We ran r2SCAN+rVV10 with HSE06 band edges on Mn on Al's site in Al4SbAs3 [P-43m] and found that its zero-phonon line for electron capture in charge state 0 is 0.74 eV, its Franck–Condon relaxation energy on electron trapping by the 0 charge state is 0.16 eV, its mean energy of the phonons coupled to electron capture by a center of charge 0 is 33 meV and its peak emission energy Eem for electron capture at charge 0 (if radiative) is 0.57 eV.